Simulation summary

When ScTiNiSi2 in C2/m, no. 12 is calculated with DFT-r2SCAN, the unit cell volume (20 atoms) is 297.6 Å³ and the volume per atom is 14.88 Å³.

When Sr2Cu4InGe3 in P-4m2, no. 115 is calculated with DFT-r2SCAN, the cell volume V is 191.8 Å³, the number of atoms in the cell is 10 and the volume per atom is 19.18 Å³.

We ran HSE06+D3 on Cs4TaAsS3 in P2_1, no. 4 and found that its unit-cell volume (18 atoms) is 640.8 Å³ and its volume per atom is 35.60 Å³.

When SrSiAs2 in I-42d, no. 122 is calculated with DFT-PBEsol, the unit cell volume is 394.4 Å³ and the number of atoms in the cell is 16.